{"compound": "Rb3TiF6", "space_group": "P-1", "method": "r2SCAN+U", "electron density of states mass [m_e]": 17, "effective density of conduction states at 300 K [per cm³]": 1.8e+21, "distance to the next conduction band of its spin [eV]": 0.01, "distance to the conduction bottom of the other spin [eV]": 0.56, "hole density of states mass [m_e]": 20, "effective density of valence states at 300 K [per cm³]": 2.3e+21}
{"compound": "Ag2ZnBr4", "space_group": "I-42m", "method": "r2SCAN+rVV10", "electron density of states mass [m_e]": 0.29, "effective density of conduction states at 300 K [per cm³]": 4e+18, "distance to the next conduction band [eV]": 2.78, "hole mass [m_e]": 1.7, "hole density of states mass [m_e]": 2.5, "effective density of valence states at 300 K [per cm³]": 1e+20}